With r²SCAN, we obtain for CdCa2TeO6 (R3) (remark: doubtful) a hole effective mass (harmonic mean over directions) of 2.645 m0.